r²SCAN+U gives Cs3MnO3 (space group P-1) a vibrational entropy at 50 K of 48.3 J/(mol K), a vibrational entropy at 100 K of 109.2 J/(mol K), a vibrational entropy at 200 K of 194.6 J/(mol K), a vibrational entropy at 298 K of 254.1 J/(mol K), a vibrational entropy at 600 K of 368.2 J/(mol K) and a vibrational entropy at 1000 K of 455.7 J/(mol K).
r²SCAN+U gives Rb2MnU3O11 (space group R-3c) a vibrational entropy at 50 K of 39 J/(mol K), a vibrational entropy at 100 K of 128 J/(mol K), a vibrational entropy at 200 K of 292 J/(mol K), a vibrational entropy at 298 K of 423 J/(mol K), a vibrational entropy at 600 K of 688 J/(mol K) and a vibrational entropy at 1000 K of 898 J/(mol K).
r²SCAN+rVV10 predicts that 2H-lead(II) iodide (PbI2) (space group P3̄m1) has a vibrational entropy at 50 K of 48.3 J/(mol K), a vibrational entropy at 100 K of 92.1 J/(mol K), a vibrational entropy at 200 K of 141.6 J/(mol K), a vibrational entropy at 298 K of 171.3 J/(mol K), a vibrational entropy at 600 K of 223.2 J/(mol K) and a vibrational entropy at 1000 K of 261.3 J/(mol K). In the lab, PbI2 (P-3m1) shows a standard entropy of 174.8 J/(mol K) (trigonal, 298 K).
r2SCAN predicts that Cu2GaAlO4 (space group P-3m1) has a vibrational entropy at 50 K of 9.6 J/(mol K), a vibrational entropy at 100 K of 36.8 J/(mol K), a vibrational entropy at 200 K of 94.4 J/(mol K), a vibrational entropy at 298 K of 146.4 J/(mol K), a vibrational entropy at 600 K of 264.0 J/(mol K) and a vibrational entropy at 1000 K of 360.0 J/(mol K).
r2SCAN predicts that Ba₂O₆RhZn (space group Fm3̄m) has a vibrational entropy at 50 K of 18 J/(mol K), a vibrational entropy at 100 K of 68 J/(mol K), a vibrational entropy at 200 K of 167 J/(mol K), a vibrational entropy at 298 K of 245 J/(mol K), a vibrational entropy at 600 K of 403 J/(mol K) and a vibrational entropy at 1000 K of 527 J/(mol K).
r2SCAN predicts that B₂BaS₄ (space group P2₁/c) has a vibrational entropy at 50 K of 18.2 J/(mol K), a vibrational entropy at 100 K of 50.4 J/(mol K), a vibrational entropy at 200 K of 110.6 J/(mol K), a vibrational entropy at 298 K of 159.6 J/(mol K), a vibrational entropy at 600 K of 265.3 J/(mol K) and a vibrational entropy at 1000 K of 350.0 J/(mol K).
r2SCAN gives CuInLa₂S₅ (space group Pnma) a vibrational entropy at 50 K of 34.2 J/(mol K), a vibrational entropy at 100 K of 102.6 J/(mol K), a vibrational entropy at 200 K of 218.7 J/(mol K), a vibrational entropy at 298 K of 299.7 J/(mol K), a vibrational entropy at 600 K of 450.9 J/(mol K) and a vibrational entropy at 1000 K of 564.3 J/(mol K).
r2SCAN gives cubic thulium dihydride (TmH2) a vibrational entropy at 50 K of 5.7 J/(mol K), a vibrational entropy at 100 K of 17.1 J/(mol K), a vibrational entropy at 200 K of 32.7 J/(mol K), a vibrational entropy at 298 K of 44.1 J/(mol K), a vibrational entropy at 600 K of 73.8 J/(mol K) and a vibrational entropy at 1000 K of 105.0 J/(mol K).